crystal, space group, method, result
BaBiH, I4/mmm, r2SCAN+rVV10, conventional cell volume (12 atoms) 368.6 Å³
InGa3P3Sb, R3m, GGA-PBEsol, volume of the unit cell (hexagonal axes) 562.7 Å³; number of formula units Z 3; volume per atom 23.44 Å³
SrCa₂NAs, P4/mmm, GAM, conventional cell volume 121.9 Å³; number of atoms in the cell 5; volume per atom 24.39 Å³
lithium hexafluoroantimonate(V), R3̄, r2SCAN+rVV10, "volume of the unit cell (hexagonal axes, Z = 3) 289.0 Å³; volume per atom 12.04 Å³"